Simulation summary

TaMnCoAl intermetallic [F-43m, #216] was studied in DFT (r2SCAN), where its CV at 50 K equals 10.8 J/(mol K), its CV at 100 K equals 41.2 J/(mol K), its CV at 200 K equals 76.4 J/(mol K), its CV at 298 K equals 88.0 J/(mol K), its CV at 600 K equals 96.8 J/(mol K) and its CV at 1000 K equals 98.8 J/(mol K).